DFT results

[DFT (r2SCAN)] AgLi₂F₃ (space group P3̄m1): ρ = 4.99 g/cc, energy relative to competing phases = 19 meV per atom, E_coh = 3.92 eV atom⁻¹
[DFT (PBE)] AlMgY (space group Imma): ρ = 3.40 g/cc, energy relative to competing phases = 45 meV per atom, E_coh = 3.33 eV atom⁻¹, DOS at E_F = 0.77 per eV per atom
[DFT (r2SCAN)] Zn₂MgSe₃ (space group I4̄m2): ρ = 4.54 g/cc, energy relative to competing phases = 14 meV per atom, E_coh = 3.08 eV atom⁻¹
[DFT (r2SCAN)] La3YI2O12Cl2 (space group P21212): ρ = 5.41 g/cc, energy relative to competing phases = 17 meV per atom, E_coh = 4.93 eV atom⁻¹
[DFT (r2SCAN)] AuPdRh₂Mn₄ (space group Immm): ρ = 10.38 g/cc, E_coh = 4.37 eV atom⁻¹, DOS at E_F = 0.327 per eV per atom
[DFT (r2SCAN)] Mn₄Cs₃P₃Cl₂ (space group P4/mmm): ρ = 4.15 g/cc, energy relative to competing phases = 1 meV per atom, E_coh = 3.50 eV atom⁻¹
[DFT (r2SCAN)] FeTa₃C₃ (space group P4/nmm): ρ = 13.31 g/cc, energy relative to competing phases = 11 meV per atom, E_coh = 7.92 eV atom⁻¹, DOS at E_F = 0.27 per eV per atom
[r²SCAN+rVV10] GeAs (space group R3m): ρ = 5.08 g/cc, energy relative to competing phases = 20 meV per atom, E_coh = 3.60 eV atom⁻¹ [experimental value: GeAs (tetragonal high-pressure phase (distorted NaCl), quenched, I4mm): density = 6.1 g/cm³ (X-ray density)]
[DFT (r2SCAN)] CuCo₃Ti₄ (space group Im3̄m): ρ = 6.57 g/cc, E_coh = 4.91 eV atom⁻¹, DOS at E_F = 0.521 per eV per atom
[DFT (r2SCAN)] GaYbGe (space group P6₃/mmc): ρ = 8.31 g/cc, energy relative to competing phases = -28 meV per atom, E_coh = 3.58 eV atom⁻¹, DOS at E_F = 0.43 per eV per atom
[DFT (r2SCAN)] MoCuKS₄ (space group I4̄): ρ = 3.10 g/cc, E_coh = 4.01 eV atom⁻¹
[r²SCAN+U] CrBaSi₂O₆ (space group I4/mmm): ρ = 3.99 g/cc